cubic Li2AgAl (space group #216) by SCAN -> volume of the unit cell (16 atoms) 238.5 Å³, volume per atom 14.91 Å³
Nb2TiMo (space group Cmm2) by optB88-vdW -> volume of the unit cell (Z = 2) 136.1 Å³
tetragonal PuPdSi3 (space group #107) by r²SCAN -> volume of the unit cell 174.0 Å³, number of atoms in the cell 10
rhombohedral RbRuO3 (space group #166) by GGA-PBEsol -> volume of the unit cell (hexagonal axes) 451.1 Å³, number of formula units Z 6